Within HSE06, monoclinic Ac₃Te₂I₅ (P2₁/m) is found to have a calculated smallest direct band-gap energy E_g,dir of 2.19 eV.

Pd3HgCd2 (P4/mmm) was studied in PBEsol, where its volume per atom equals 16.6 Å3/atom.

Within HSE06, POI2Br (P-1) is found to have a calculated E_gap of 3.11 eV.

trigonal MgBe₂N₂ (P-3m1) ([0001] axis strained uniaxially by +0.5%) was studied in PBEsol (remark: without LO-TO splitting), where its highest phonon wavenumber at q = 0 (without LO–TO splitting) equals 780 cm^-1.